Calculations on Ba2Pd(PO4)2 (C2/m) with r2SCAN yield a stiffness matrix element C11 of 112 GPa, a stiffness matrix element C12 of 51.9 GPa, a stiffness matrix element C13 of 38.1 GPa, a stiffness matrix element C22 of 156 GPa, a stiffness matrix element C23 of 31.8 GPa and a stiffness matrix element C33 of 99.6 GPa.

With r2SCAN, we obtain for CaNbO2N (Pmc21) a stiffness matrix element C44 of 55.7 GPa, a stiffness matrix element C55 of 101 GPa and a stiffness matrix element C66 of 95.2 GPa.

Calculations on Hf3Zr3In2 (Pmmm) with r2SCAN yield a stiffness matrix element C44 of 75.4 GPa, a stiffness matrix element C55 of 80.7 GPa and a stiffness matrix element C66 of 85.3 GPa.

Calculations on Ba2Rh3IrSn4 (P-4m2) with r2SCAN yield a stiffness matrix element C11 of 130 GPa, a stiffness matrix element C12 of 66.4 GPa, a stiffness matrix element C13 of 79.5 GPa, a stiffness matrix element C33 of 111 GPa, a stiffness matrix element C44 of 37.8 GPa and a stiffness matrix element C66 of 25.8 GPa.